Simulation summary

We ran r²SCAN on Sr4Pd3Sn (space group Pmm2) and found that its mean imaginary part of the interband dielectric function from 800 to 2500 nm is 22.

We ran r²SCAN on Ti3Ni3Rh (space group P63/m) and found that its mean imaginary part of the interband dielectric function from 800 to 2500 nm is 38.